First-principles data

Task: estimate the HSE06 + spin-orbit coupling result for Sr2ZnSbN (P2_1/m).
Answer: σ/τ at zero doping and T = 600 K 0.00061 ×10¹⁸ per Ω m s and σ/τ at zero doping and T = 900 K 0.028 ×10¹⁸ per Ω m s

Q: What does r²SCAN give for GaV3O9 (C2/c)?
A: The elastic tensor component C46 is 2.6 GPa.

Task: estimate the r²SCAN+rVV10 result for a film of Pmmn Ag3Sn (100) on P6_3mc aluminum nitride (10-10).
Answer: shortest distance across the interface 2.21 Å and interfacial dipole 0.32 eV

Task: estimate the r²SCAN result for ScIrPdGa (I-4m2).
Answer: Re(ε) at 633 nm -0.96 and imaginary part of the dielectric constant at a wavelength of 633 nm 16

Task: estimate the r²SCAN + spin-orbit coupling result for electrons in Rb3VO(CO3)(O2)2 (Cm) (remark: The electrons are so heavy that they may hop rather than move in bands, which the calculation assumes).
Answer: S (900 K, doping 1e+18 cm⁻³) -778 μV K⁻¹, S (900 K, doping 1e+19 cm⁻³) -580 μV K⁻¹, S (900 K, doping 1e+20 cm⁻³) -381 μV K⁻¹ and S (900 K, doping 1e+21 cm⁻³) -176 μV K⁻¹

Task: estimate the r²SCAN+U result for SrCrSi4O10 (P4/ncc).
Answer: O c-axis RMS displacement at 298 K 0.132 Å and r.m.s. amplitude of thermal vibration of O transverse to the c-axis at T = 298 K 0.119 Å

Task: estimate the r²SCAN+rVV10 result for Mn(C4H4N2)2(SeCN)2 (C2/m).
Answer: maximum sphere-projected spin moment 4.10 Bohr magnetons

Task: estimate the r²SCAN+rVV10 result for the (100) surface of Ta3SeS8 (P21/m).
Answer: specific surface energy 0.29 J/m²